{"formula": "LaPtAl₃", "sg": "I4mm, tetragonal", "xc": "DFT (LDA)", "volume per atom [Å^3/atom]": 20}